First-principles data

The (110) facet of vacancy-ordered double perovskite Cs2TeBr6 (terminated by a half-occupied layer of Br, with Cs2TeBr2 beneath) was studied in r²SCAN+rVV10, where its direction-averaged surface stress (tensile positive) equals 0.0 N/m. Within r²SCAN, D019 PtCo3 is found to have a μ_0M of 1.47 T and a P(E_F) of -43 %. Experimentally, PtCo3 (P63/mmc) has a saturation magnetisation of 1.382 T (hexagonal). Within r²SCAN, Zr3As2P (Immm) is found to have a reflectivity at 450 nm of 43 %, a reflectivity at 550 nm of 40 %, a reflectivity at 633 nm of 41 % and a reflectivity at 650 nm of 42 %. Within r²SCAN, La3Rh2Zn2Si4 (Immm) is found to have a per-atom electron population of the occupied Zn(3d) states of 9.9, a DOS-weighted average of E − E_F over occupied Zn 3d states of -7.63 eV, a per-atom electron population of the occupied Si(3p) states of 3.1 and a DOS-weighted average of E − E_F over occupied Si 3p states of -2.79 eV. A neutral vacancy on the Y sublattice (V(Y)) in Ni4Sc3Y (R-3m) (relative to the pure elements, supercell of 32 atoms) was studied in PBEsol, where its E_form equals 3.0 eV. Within r²SCAN + spin-orbit coupling, mobile electrons in ordered In0.5Al0.5F2 (C2/c) is found to have a thermopower at 300 K for a doping level of 1e+18 cm⁻³ of -623 μV/K, a thermopower at 300 K for a doping level of 1e+19 cm⁻³ of -424 μV/K, a thermopower at 300 K for a doping level of 1e+20 cm⁻³ of -226 μV/K and a thermopower at 300 K for a doping level of 1e+21 cm⁻³ of -49 μV/K. Within r²SCAN+rVV10 shifted to the HSE06 gap, BiMg3Sb (P2_1/m) is found to have a refractive index at 589 nm for light polarized along b of 3.86, a 589 nm refractive index for polarization 42° off the c-axis of 4.06 and a refractive index at 589 nm in a direction 44° from the a axis of 4.19. Within HSE06, an interstitial Cu atom (Cu(i)) in amorphous O66.67Te33.33 (site average) (remark: this method failed its lab check; a learned potential made the glass; only 1 of 6 sites gave a value) is found to have an effective electron–electron correlation energy U (charge state +2) of 0.91 eV. Within HISS, a (100) slab of Pt4Rh4Ru (slab thickness of about 8 Å, indexed in the ordered cell, Pt atoms nearest the surface replaced with Pd) is found to have a WF of 4.3 eV. Within r²SCAN+rVV10, Pd2PtBi4 (C2/m) is found to have a density of electronic states at ε_F of 0.42 per eV per atom. Al5InN6 (P31m) was studied in LDA, where its V/N equals 11 A^3/atom. LaOSe (Cmce) (at a temperature of 300 K) was studied in r²SCAN, where its frequency at 50% cumulative lattice thermal conductivity for 100 nm grains equals 67 cm⁻¹ and its frequency at 90% cumulative lattice thermal conductivity for 100 nm grains equals 316 cm⁻¹. fcc Pr (Fm-3m) was studied in r²SCAN, where its mean Bader charge on praseodymium atoms equals 0.03 e. V3CrZn2O8 (R-3) was studied in r²SCAN+U, where its Zn-site V_zz equals 1.10 ×10²¹ V/m², its quadrupole asymmetry parameter for zinc equals 0.00, its magnitude of the Zn quadrupole coupling constant equals 3.26 MHz, its highest Zn NQR frequency equals 0.978 MHz, its Cr-site V_zz equals 0.094 ×10²¹ V/m² and its quadrupole asymmetry parameter for chromium equals 0.00. Within r²SCAN, TlMgSm (P-62m) (remark: 4f levels left out) is found to have a computed SOC-corrected band gap of 0.00 eV. Within r²SCAN, MgNb2O6 (Pbcn) is found to have an energy above the convex hull of 0.0 meV/atom, an atomization energy per atom of 6.51 eV per atom and a crystal density of 4.98 g/cm³. Experiment gives MgNb2O6 (Pbcn) a density of 5.04 g/cm³ (columbite). The (11-20) surface of Ti4CrAlN2 (P-6m2) (7.3 Å film) was studied in HSE06 (remark: doubtful), where its computed band gap equals 0.0 eV. The Zn 2p3/2 core level of Zn2VO9P2 (I4cm) was studied in r²SCAN+U, where its core-level-to-VBM binding energy difference equals 1023.68 eV. Within r²SCAN, Mn3Ga2O8 (C2/m) is found to have a V/N of 11 A^3/atom. Within PBEsol, TaHfYO6 (P4_2nm) is found to have a static dielectric constant ε_0 of 31. Pt2TiSSe5 (Cm) was studied in r²SCAN+D3(BJ), where its computed minimum direct energy gap equals 0.670 eV. Within r²SCAN+rVV10, SnRbPS4 (P2_1/m) is found to have an energy above the convex hull of 13 meV/atom, an atomization energy per atom of 3.63 eV per atom, a crystal density of 3.37 g/cm³ and a formation energy per atom including spin-orbit coupling of -0.746 eV per atom. A neutral vacancy on the Cu sublattice (V(Cu)) in D03 AlCu3 (Cu-rich chemical potential, lattice site 8c, frac. coords. [0.25, 0.25, 0.25]) was studied in r²SCAN, where its E_form equals 0.4 eV. Within r²SCAN, 211 MAX phase AlV2C (under biaxial strain of -1.5% in the (11-20) plane, other dimensions fixed) (remark: without LO-TO splitting) is found to have a highest Γ-point phonon frequency of 727 cm⁻¹. Within r²SCAN, Nb3TiZr3N8 (R-3m) is found to have an E_form of -1.6 eV per atom. Within r²SCAN+U, YMnW2O8 (P1) is found to have a density-of-states mass of conduction electrons of 7.7 m_0, a CB effective density of states at 300 K of 5.3e+20 per cm³, an E(next same-spin CB) − E(lowest CB) of 0.01 eV, a density-of-states mass m_d* for holes of 25 m_0, an effective density of states at the valence band edge at 300 K of 3.1e+21 per cm³ and a valence-band separation E_v1 − E_v2 within the VBM spin channel of 1.19 eV. Holes in ordered Ga0.2Al0.8Sb (Imm2) was studied in r²SCAN + spin-orbit coupling (remark: The undoped crystal's own electrons and holes change the coefficient by 10 μV/K or more up to 10¹⁸ per cm³ at 900 K, and the second set's often at heavier doping and lower temperature too. Those values hang on the gap, and on giving electrons and holes the same relaxation time. r2SCAN usually makes a gap too narrow. HSE06 gives these bands a gap of 1.38 eV), where its peak τ-scaled power factor σS²/τ at 900 K under the constraint abs(S) ≥ 100 μV K⁻¹ equals 32 ×10¹⁰ W/(m K² s). Within r²SCAN, CuScS2 (P3m1) is found to have a highest phonon frequency ω_max of 399 cm⁻¹, a maximum ω_LO(Γ) of 395 cm⁻¹, a DOS-weighted average phonon frequency ω_av of 210 cm⁻¹, a Debye temperature from the mean phonon frequency of 402 K, a widest gap in the phonon density of states of 0 cm⁻¹ and a zero-point vibrational energy of 39.0 meV/atom. MgBi2 (C2/m) was studied in r²SCAN+rVV10, where its E_form equals 0.0 eV per atom. The (130) surface of Sc5Ir2Ga5 (Immm) was studied in r²SCAN (remark: on (130), nearest to Sc), where its dissociation barrier of adsorbed H2 (r2SCAN) equals 0.11 eV and its DFT-r2SCAN transition-state energy for bond cleavage in H2 equals -0.11 eV. Within r²SCAN+rVV10, In4Sb3Se (I-42m) is found to have an Im ε_inter at ħω = 3 eV of 12 and an Im ε_inter at ħω = 5 eV of 9.6. Within r²SCAN, SnCu4P10 (R3m) is found to have an ordinary refractive index of 3.830 and a refractive index for light polarized along the c axis of 3.686.